DFT results

DFT-r2SCAN gives Ti5Mn4Au [P4/mmm, #123] a dip position in the reflection spectrum of 460 nm and a dip reflectance of 50 %. DFT-r2SCAN predicts that Ca5MgIn6 [Immm, #71] has a mean net atomic charge of Ca from Bader analysis of 1.30 e, a mean net atomic charge of Mg from Bader analysis of 1.42 e and a mean net atomic charge of In from Bader analysis of -1.32 e.